tetragonal Ca<sub>5</sub>Au<sub>2</sub>N<sub>4</sub> (space group P4/ncc, tetragonal) / r²SCAN / computed logarithmic volume derivative of the minimum direct bandgap: 2.35 eV / hydrostatic bulk modulus: 70.9 GPa
monoclinic InSbF<sub>4</sub> (space group P2<sub>1</sub>/c, monoclinic) / r2SCAN+rVV10 / computed logarithmic volume derivative of the minimum direct bandgap: 0.54 eV / hydrostatic bulk modulus: 15.7 GPa
Gd3TaO7 (space group Pnma) / r²SCAN / computed logarithmic volume derivative of the minimum direct bandgap: 0.80 eV / normalized volume derivative of the magnetic moment, (V/M)(dM/dV): 0.02 / hydrostatic bulk modulus: 129 GPa
monoclinic Sr<sub>2</sub>Pb<sub>3</sub>O<sub>8</sub> (space group C2/m, monoclinic) / r²SCAN / computed logarithmic volume derivative of the minimum direct bandgap: -3.20 eV / hydrostatic bulk modulus: 92.8 GPa
LaAgSnSe3 (space group P21/m) / r2SCAN+rVV10 / computed logarithmic volume derivative of the minimum direct bandgap: 6.15 eV / hydrostatic bulk modulus: 36.1 GPa
monoclinic C<sub>14</sub>H<sub>10</sub>Cl<sub>2</sub>Cu<sub>2</sub>N<sub>4</sub> (space group P2<sub>1</sub>/c, monoclinic) / r2SCAN+rVV10 / computed logarithmic volume derivative of the minimum direct bandgap: 0.94 eV / hydrostatic bulk modulus: 15.6 GPa
tetragonal MoO(PO<sub>4</sub>) (space group P4/n, tetragonal) / r2SCAN+U+rVV10 / computed logarithmic volume derivative of the minimum direct bandgap: 3.12 eV / normalized volume derivative of the magnetic moment, (V/M)(dM/dV): 0.06 / hydrostatic bulk modulus: 59.1 GPa